DFT results

1. Mn2ZnAs2 (Cm, No. 8): r2SCAN+rVV10 cell volume V (Z = 2) 186.6 Å³
2. WCuAl10 (R-3): DFT-r2SCAN cell volume V (hexagonal axes, Z = 3) 546.9 Å³